Calculated properties

Within r2SCAN+U shifted to the HSE06 gap, MgFeSi2O6 (space group C2/c) is found to have a refractive index at long wavelengths of 1.69, an electronic permittivity of 2.85, a refractive index at 589 nm of 1.70, a birefringence at long wavelengths of 0.011, a birefringence at 589 nm of 0.011 and a Abbe number of 55. In the lab, MgFeSi2O6 (phase not stated) shows a refractive index of 1.737 (at 589 nm, greatest principal value). rhombohedral Ag3Bi3TiSe8 (space group R-3m, no. 166) was studied in r2SCAN shifted to the HSE06 gap + SOC, where its refractive index at long wavelengths equals 4.59, its electronic permittivity equals 21.0, its refractive index at 589 nm equals 4.94, its birefringence at long wavelengths equals 0.960, its birefringence at 589 nm equals 0.219 and its onset of direct absorption at 1 per μm equals 0.86 eV. monoclinic Dy3NTe3 (space group P21/c, no. 14) was studied in r2SCAN+rVV10 shifted to the HSE06 gap, where its refractive index at long wavelengths equals 2.89, its electronic permittivity equals 8.36, its refractive index at 589 nm equals 3.50, its birefringence at long wavelengths equals 0.164, its birefringence at 589 nm equals 0.584 and its onset of direct absorption at 1 per μm equals 2.10 eV. rhombohedral Cs4CeY3S8 (space group R-3m, no. 166) was studied in r2SCAN+rVV10 shifted to the HSE06 gap, where its refractive index at long wavelengths equals 2.01, its electronic permittivity equals 4.05, its refractive index at 589 nm equals 2.06, its birefringence at long wavelengths equals 0.046, its birefringence at 589 nm equals 0.054 and its onset of direct absorption at 1 per μm equals 5.06 eV. Within r2SCAN+rVV10 shifted to the HSE06 gap, monoclinic ordered Mg0.5Cd0.5Te (space group Pm, no. 6) is found to have a refractive index at long wavelengths of 2.47, an electronic permittivity of 6.12, a refractive index at 589 nm of 2.76, a birefringence at long wavelengths of 0.043, a birefringence at 589 nm of 0.108 and an onset of direct absorption at 1 per μm of 2.21 eV. tetragonal Li2AcInO4 (space group I-42m, no. 121) was studied in r2SCAN shifted to the HSE06 gap, where its refractive index at long wavelengths equals 1.92, its electronic permittivity equals 3.67, its refractive index at 589 nm equals 1.96, its birefringence at long wavelengths equals 0.047, its birefringence at 589 nm equals 0.052 and its Abbe number equals 32. MnAs4S7 (space group C2/m) was studied in r2SCAN+rVV10 shifted to the HSE06 gap, where its refractive index at long wavelengths equals 4.03, its electronic permittivity equals 16.3, its refractive index at 589 nm equals 5.18, its birefringence at long wavelengths equals 1.498, its birefringence at 589 nm equals 2.475 and its onset of direct absorption at 1 per μm equals 1.13 eV. Within r2SCAN shifted to the HSE06 gap, rhombohedral Mg9Ge5 (space group R-3, no. 148) is found to have a refractive index at long wavelengths of 5.03, an electronic permittivity of 25.3, a refractive index at 589 nm of 5.52, a birefringence at long wavelengths of 0.522, a birefringence at 589 nm of 0.161 and an onset of direct absorption at 1 per μm of 0.90 eV. Cs3Nd2DyO6 (space group C2/m) was studied in r2SCAN shifted to the HSE06 gap, where its refractive index at long wavelengths equals 1.92, its electronic permittivity equals 3.68, its refractive index at 589 nm equals 1.96, its birefringence at long wavelengths equals 0.063, its birefringence at 589 nm equals 0.066 and its Abbe number equals 34. monoclinic SrP5 (space group P21, no. 4) was studied in r2SCAN shifted to the HSE06 gap, where its refractive index at long wavelengths equals 3.14, its electronic permittivity equals 9.88, its refractive index at 589 nm equals 3.48, its birefringence at long wavelengths equals 0.576, its birefringence at 589 nm equals 1.164 and its onset of direct absorption at 1 per μm equals 1.22 eV. orthorhombic EuNpO3 (space group Pnma, no. 62) was studied in r2SCAN shifted to the HSE06 gap, where its refractive index at long wavelengths equals 2.52, its electronic permittivity equals 6.35, its refractive index at 589 nm equals 2.80, its birefringence at long wavelengths equals 0.045, its birefringence at 589 nm equals 0.163 and its onset of direct absorption at 1 per μm equals 1.62 eV. trigonal AgCdRhCl6 (space group P-31c, no. 163) was studied in r2SCAN shifted to the HSE06 gap, where its refractive index at long wavelengths equals 2.11, its electronic permittivity equals 4.46, its refractive index at 589 nm equals 2.23, its birefringence at long wavelengths equals 0.010, its birefringence at 589 nm equals 0.002 and its Abbe number equals 10. Within r2SCAN+rVV10 shifted to the HSE06 gap, C18H8F16I2N4 (space group P-1) is found to have a refractive index at long wavelengths of 1.72, an electronic permittivity of 2.95, a refractive index at 589 nm of 1.77, a birefringence at long wavelengths of 0.409, a birefringence at 589 nm of 0.483 and a Abbe number of 17. Within r2SCAN+rVV10 shifted to the HSE06 gap, orthorhombic Hg2SiO4 (space group Fddd, no. 70) is found to have a refractive index at long wavelengths of 1.99, an electronic permittivity of 3.95, a refractive index at 589 nm of 2.04, a birefringence at long wavelengths of 0.186, a birefringence at 589 nm of 0.197 and a Abbe number of 27. Experiment gives Hg2SiO4 (phase not stated) a refractive index of 1.95 (at 589 nm, greatest principal value). Within r2SCAN+rVV10 shifted to the HSE06 gap, monoclinic K2Zn2CrSe4 (space group C2/m, no. 12) is found to have a refractive index at long wavelengths of 2.19, an electronic permittivity of 4.80, a refractive index at 589 nm of 2.27, a birefringence at long wavelengths of 0.084, a birefringence at 589 nm of 0.103 and a Abbe number of 19. Within r2SCAN+rVV10 shifted to the HSE06 gap, orthorhombic ordered Sn0.5Ge0.5Te (space group Pnma, no. 62) is found to have a refractive index at long wavelengths of 3.90, an electronic permittivity of 15.2, a refractive index at 589 nm of 4.94, a birefringence at long wavelengths of 0.341, a birefringence at 589 nm of 1.914 and an onset of direct absorption at 1 per μm of 0.99 eV.